Formula & Symmetry & Method & Result \\
\hline
Pd1 Pt3 Ta6 Zr6 & R3 & r2SCAN & energy of formation -0.44 eV/atom \\
Mg5 Sc7 & Cm & r2SCAN & shear modulus 25.8 GPa; Young's modulus 65.8 GPa; Poisson ratio 0.27; density 2.51 g/cm³; hydrostatic bulk modulus 48.6 GPa; universal anisotropy index 0.60 \\
F5 Hf1 Tl1 & P2$_1$/c & DD-RSH-CAM with spin-orbit coupling & calculated excess of the least direct gap over the band gap by DD-RSH-CAM 0.06 eV \\
Cu3 P4 Sr2 & Ibam & r2SCAN & elastic constant (C44) 48.0 GPa; elastic constant (C55) 59.2 GPa; elastic constant (C66) 51.1 GPa \\